First-principles data

AlAg2F5 (space group Immm, No. 71) by r2SCAN -> isochoric specific heat at 298 K 0.497 J/(g K)
MnMoO3(SeO3)·H2O (space group P-1, No. 2) by r2SCAN+U -> isochoric specific heat at 298 K 0.589 J/(g K)